crystal & symmetry & case & method & remark & theoretical VBM–CBM gap [eV] \\
\hline
NiRh2Pt & P4/mmm & - & HSE06 & - & 0.00 \\
K3TaSeTe3 & R3m & - & HSE06 & - & 2.06 \\
KNa2AgCl4 & Cmcm & - & HSE06 & - & 4.67 \\
Pt3Cu3Zn2 & Pmmm & - & r2SCAN & - & 0.00 \\
Cs2NpI4Cl2 & C2/m & - & r2SCAN+rVV10 & - & 1.42 \\
In8Ga16AsN23 & Pm & - & HSEsol & - & 1.77 \\
Cs2LiBaBr5 & Cmc21 & - & r2SCAN+rVV10 & - & 4.71 \\
YCuSn & P4/nmm & - & HSE06 & - & 0.00 \\
C18H10Cl2O2Te2 & P-1 & - & r2SCAN0 & - & 2.27 \\
In3Ga2Al2As7 & R3m & lattice parameters set to In3Ga2Al2P7 values & PBE0 & - & 1.97 \\
KLaO2 & R-3m & at 2.5 GPa & PBE0@PBE & - & 6.11 \\
Rb2CdO2 & Pbcn & - & DD-r2SCANH with spin-orbit coupling & - & 3.97 \\
Sr2Pt3ZnSn4 & P-4m2 & - & r2SCAN & - & 0.00 \\
La2TiWS6 & P1 & - & r2SCAN+rVV10 & - & 0.00 \\
MgHg2ZnS4(11-20) surface & R3m & 4.0 Å thin film & r2SCAN & - & 2.65 \\
Dy(IO3)3 & P21/c & - & HSE06 & 4f levels left out & 4.90 \\